Calculated properties

GaV₂Nb [P4/mmm] was studied in DFT-r2SCAN, where its electronic density of states at the Fermi level N(EF) equals 0.52 per eV per atom.

PaGa₂NaCl₈ [P2/m] was studied in r²SCAN+rVV10, where its 4s-projected electron count per Ga site in the occupied bands equals 1.9, its normalized first moment of the occupied Ga 4s projected density of states about the VBM equals -2.65 eV, its 4p-projected electron count per Ga site in the occupied bands equals 0.9, its 6d-projected electron count per Pa site in the occupied bands equals 2.5, its 5f-projected electron count per Pa site in the occupied bands equals 1.6 and its normalized first moment of the occupied Pa 5f projected density of states about the VBM equals -3.05 eV.

Pr2AlO3N [I4mm] was studied in a learned potential, on slabs that it relaxed and DFT didn't, where its mean surface energy γ of the equilibrium morphology (slabs relaxed by ML force field, not by DFT) equals 1.76 J/m², its Wulff area fraction of the main facet family from slabs relaxed with a machine-learning potential but not with DFT equals 26 %, its flatness of the Wulff construction from slabs optimized with a machine-learned interatomic potential and not with DFT equals 1, its Wulff shape elongation (MLIP-relaxed slabs, no DFT relaxation) equals 1.11 and its equilibrium morphology sphericity (slabs optimised by ML potential, not by DFT) equals 0.97.

Within DFT-r2SCAN, the (110) surface plane of sinhalite (AlMgBO₄) (BO termination above 2 O and O, from the bulk band edges) is found to have a surface EA of 0.92 eV.

Within r²SCAN+rVV10 with HSE06 band edges, Hf₃Te₂ (001) on top of sodium bromide (100) (remark: this method failed a lab check: a barrier's change between two metals on one substrate) is found to have a φBn of 2.69 eV and a φBp of 2.65 eV.

Al₃RhCd₂ [R3̄m] (at p = 10 GPa) was studied in BLYP, where its mean density of states in a window of roughly ±0.2 eV centred on EF equals 0.330 states/eV per atom.

Within r²SCAN+rVV10 with HSE06 band edges, LaMg (100) on top of beryllium oxide (101̄0) (remark: this method failed a lab check: a barrier's change between two metals on one substrate) is found to have a φBn of 3.77 eV and a φBp of 5.83 eV.

Within PBEsol+DMFT, InIr₂Ti [P4/mmm] is found to have a largest screened d-shell local moment in the paramagnetic phase of 0.132 Bohr magnetons, a highest instantaneous on-site magnetic moment of the d electrons of 1.534 Bohr magnetons and a quasiparticle mass renormalisation of 1.083.

Within DFT-r2SCAN, Sn₂InNi₃ [P6/mmm] is found to have a rigidity modulus of 59.1 GPa, a Young modulus of 153 GPa, a Poisson ratio (ν) of 0.30, a volumetric mass density of 8.60 g cm⁻³, a bulk modulus of 125 GPa and an elastic anisotropy (universal index) of 0.17.

Within r²SCAN+rVV10 shifted to the HSE06 gap, CaBaNa₂Br₆ [R3] is found to have a photon energy hν at the 1 per micron onset of direct absorption of 5.80 eV, a calculated absorption onset energy minus bandgap of 0.07 eV, a photon energy hν at the 10 per micron onset of direct absorption of 6.39 eV, an α at 589 nm (direct transitions only) of 0.00 per μm and an ideal solar cell efficiency η (thickness L = 0.5 μm, direct absorption) of 0.0 %.

CrAu₂PtO₆ [Pn3̄] was studied in r²SCAN+U, where its volumetric mass density equals 11.18 g cm⁻³ and its ΔE vs. competing phases equals 100 meV per atom.

Within r²SCAN+rVV10, AgTe2 [Pnnm] is found to have a ħω_p of 4.42 eV, a square root of the mean-square Fermi velocity of 6.72 ×10⁵ m/s, a product of electrical resistivity ρ and carrier mean free path λ of 17.6 ×10⁻¹⁶ Ω m², a min. plasma freq. of 3.91 eV, a maximum Drude plasma frequency of 4.90 eV and a resistivity scaling figure of merit ρλ for the best axis of 14.5 ×10⁻¹⁶ Ω m².